| Compound | Symmetry | Method | Formation energy [eV per atom] |
|---|---|---|---|
| Na$_{6}$VH$_{8}$ | No. 225 | DFT (r2SCAN) | -0.29 |
| cubic caesium hexachlororuthenate(IV) | Fm3̄m | r2SCAN+rVV10 | -1.62 |
| ZnTl$_{2}$Se$_{4}$ | No. 111 | DFT (r2SCAN) | -0.42 |
| LiWRuRh | No. 216 | hybrid DFT (HSE06) | -0.26 |
| CsCeCdSe3 | Cmcm | r2SCAN+rVV10 | -1.61 |
| Hf$_{3}$N$_{2}$ | No. 160 | DFT (PBEsol) | -1.48 |
| ZrAg$_{3}$Si | No. 11 | DFT (r2SCAN) | -0.36 |
| Pd$_{4}$Cu$_{3}$Al$_{2}$ | No. 164 | DFT (r2SCAN) | -0.54 |